| formula | space group | system | method | remark | result |
|---|---|---|---|---|---|
| RaIF | P4/nmm, #129 | - | r²SCAN shifted to the HSE06 gap with spin–orbit coupling | - | onset of direct absorption at 1 per μm 5.30 eV; theoretical onset above band gap 0.46 eV; onset of direct absorption at 10 per μm 6.00 eV; direct absorption at 589 nm 0.00 per μm; efficiency of an ideal solar cell 0.5 μm thick by direct absorption 0.0 % |
| Hf2MnIr | Fm-3m, #225 | (211) surface plane, no spin | DFT (r2SCAN) | - | work function 3.61 eV |
| Pnma YF3(010) on I-42d CuGaSe2(110) | - | - | r²SCAN+rVV10 | - | work of separation 0.33 J/m²; shortest distance across 1.89 Å; interface dipole -0.27 eV |
| PtV2Ge4 | R-3m, #166 | - | DFT (r2SCAN) | - | density of states within about 0.2 eV of the Fermi level 0.584 states/eV per atom; spin polarisation near the Fermi level 25.66 %; largest spin moment on one atom 1.704 μB |
| RhZn3Ga | P2_13, #198 | - | DFT (r2SCAN) | - | electrons per atom (filled shells, Rh 4d) 8.7; band centre from the Fermi level (filled shells, Rh 4d) -2.87 eV; electrons per atom (filled shells, Zn 3d) 10; band centre from the Fermi level (filled shells, Zn 3d) -7.77 eV; electrons per atom (filled shells, Ga 4s) 1.3; band centre from the Fermi level (filled shells, Ga 4s) -7.67 eV |
| CaMg30MnO32 | P4/mmm | - | r²SCAN+U | - | electron density of states mass 0.25 m_e; effective density of conduction states at 300 K 3.2e+18 per cm³; distance to the next conduction band of its spin 1.04 eV; distance to the conduction bottom of the other spin 0.05 eV; hole mass 2.6 m_e; hole density of states mass 3.6 m_e |
| RuNi3Si4 | R3 | neutral Ni-on-Ru antisite, 32-atom cell, from the pure elements | hybrid DFT (HSE06) | doubtful: it includes the strain energy of another functional's geometry | defect formation energy 1.27 eV |
| AgAu2F8 | P21/c | - | DFT (r2SCAN) | - | other spins edge below the valence band top 0.16 eV; other spins edge above the conduction band bottom 1.77 eV |
| Na3CrCl6 | P-31c | - | r²SCAN+U | - | electrons per atom (filled shells, Cr 3d) 4.4; band centre from the valence band top (filled shells, Cr 3d) -1.71 eV; electrons per atom (filled shells, Cl 3p) 5.6; band centre from the valence band top (filled shells, Cl 3p) -1.33 eV |
| TaW7 | Im-3m, #229 | (110) surface plane | DFT (r2SCAN) | - | surface energy 3.47 J/m2 |
| Mg14ZrZn | P-6m2, #187 | - | DFT (r2SCAN) | - | states at the Fermi level per eV per atom of its element (Zr 4d) 1.93; states at the Fermi level per eV per atom of its element (Zn 3d) 0.003 |
| AuRu(PO4)2 | P-1, #2 | 99Ru nuclear gamma resonance (NGR) spectrum | DFT (r2SCAN) | - | isomer shift against Ru metal (Ru) -0.28 mm/s; quadrupole coupling (Ru) 1.16 mm/s; field gradient Vzz (Ru) 15.0 ×10²¹ V/m²; field gradient's asymmetry (Ru) 0.83 |
| MgY2S3 | I4/mmm, #139 | (100) surface plane, 7.6 Å film | vdW-DF3-opt2 | - | work function 3.35 eV |
| Zr6VGa2 | P-62m, #189 | - | DFT (r2SCAN) | - | width of hyperbolic range 0.00 eV; mean interband ε2 from 800 to 2500 nm 45 |
| KSrSb | P63/mmc | (10-10) surface, 5.0 Å film | SCAN+rVV10 | doubtful: it includes the strain energy of another functional's geometry | surface energy 0.93 J/m2 |
| RbCu2H3Se2O10 | C2/m | - | hybrid DFT (HSE06) | - | theoretical band gap 4.14 eV |
| Y2Mn2Ge2C | C2/m | - | DFT (r2SCAN) | - | shear modulus 60.0 GPa; Young's modulus 149 GPa; Poisson ratio 0.24; density 6.12 g/cm³; hydrostatic bulk modulus 94.9 GPa; universal anisotropy index 0.84 |
| C12H17NO4 | P-1, #2 | - | r²SCAN+rVV10 | - | field gradient Vzz (N) -2.54 ×10²¹ V/m²; field gradient's asymmetry (N) 0.37; quadrupole coupling size (N) 1.26 MHz; highest NQR line (N) 1.06 MHz |
| SrCu2O2 | I4_1/amd, #141 | - | strained cells' levels (r²SCAN, without spin-orbit coupling) | - | holes' deformation potential 0.9 eV |
| CrRuIr6 | P4/mmm, #123 | - | DFT (r2SCAN) | - | plasma frequency 6.44 eV; rms Fermi velocity 5.36 ×10⁵ m/s; resistivity times mean free path 6.97 ×10⁻¹⁶ Ω m²; lowest plasma frequency 6.03 eV; highest plasma frequency 6.63 eV; resistivity times mean free path along best axis 6.71 ×10⁻¹⁶ Ω m² |
| Ta2PdSe2S4 | C2/m | holes | r²SCAN with spin–orbit coupling | The undoped crystal's own electrons and holes change the coefficient by 10 μV/K or more up to 10²⁰ per cm³ at 300 K, up to 10²⁰ at 600 K and up to 10²¹ at 900 K, and the second set's often at heavier doping and lower temperature too. Those values, of which some even have their sign reversed, hang on the overlap, and on giving electrons and holes the same relaxation time. r2SCAN can close a real gap. HSE06 gives these bands no gap | Seebeck coefficient at 600 K (doping 1e+18 per cm³) -21 μV/K; Seebeck coefficient at 600 K (doping 1e+19 per cm³) -21 μV/K; Seebeck coefficient at 600 K (doping 1e+20 per cm³) -20 μV/K; Seebeck coefficient at 600 K (doping 1e+21 per cm³) 2 μV/K |
| LiGaCl3 | Pnma, #62 | - | DFT (r2SCAN) | - | bulk over shear modulus 1.93; longitudinal sound speed 3.61 km/s; transverse sound speed 2.00 km/s; mean sound speed 2.23 km/s; Debye temperature 235 K; minimum lattice thermal conductivity 0.53 W/(m K) |
| SnP2S6 | R3, #146 | p-type conduction | HSE06 with spin–orbit coupling | - | Seebeck coefficient at 900 K (doping 1e+18 per cm³) 790 μV/K; Seebeck coefficient at 900 K (doping 1e+19 per cm³) 592 μV/K; Seebeck coefficient at 900 K (doping 1e+20 per cm³) 394 μV/K; Seebeck coefficient at 900 K (doping 1e+21 per cm³) 202 μV/K |
| Sb4Se3S3 | P21/m | Se vacancy, site 2e at 0.82 0.25 0.71, in the growth that favours it most | r²SCAN+rVV10 with HSE06 band edges | further charges may be stable | formation energy with Fermi level in mid gap 0.67 eV |